GGA-PBEsol run on hexagonal N4Nb3V in P-6m2, hexagonal, lattice fixed to that of VW3N4 finished: mean nearest-neighbour distance = 2.135 angstrom, average of the 6 shortest interatomic distances from the Nb site = 2.177 angstrom
PBE+D3(BJ) run on ScSbSe2Te in R3m, sheet, 2 layers finished: mean nearest-neighbour distance = 2.798 angstrom, height difference Δz between the highest and lowest atoms = 16.35 angstrom, average interlayer spacing = 9.668 angstrom
GGA-PBEsol run on trigonal AlN3Sc2 in P-3m1, trigonal, biaxially strained by +3% in the (10-10) plane, cell otherwise fixed finished: mean nearest-neighbour distance = 2.172 angstrom, d_min(Sc–first shell) = 2.236 angstrom, first-shell Sc bond distance (max.) = 2.257 angstrom
GGA-PBEsol run on Pt2Si in I4/mmm, +3.38% shear strain between [100] and [001] finished: mean nearest-neighbour distance = 2.430 angstrom, d_min(Pt–first shell) = 2.430 angstrom, first-shell Pt bond distance (max.) = 2.972 angstrom